DFT results

- Cs3 O4 Rb1 Rh1 (Cm): r2SCAN meta-GGA distance from rhodium to the closest atom in its first coordination shell 1.916 Å, longest center-to-vertex distance in the Rh coordination polyhedron 1.921 Å